{"formula": "cuprous sulfide (Cu2S)", "sg": "R-3m", "xc": "r2SCAN", "first-neighbor distance r(Cu–S) [Å]": 2.18}
{"formula": "U2Ru3Si5", "sg": "C2/c", "xc": "r2SCAN", "first-neighbor distance r(Ru–Si) [Å]": 2.37, "first-neighbor distance r(U–Si) [Å]": 2.97}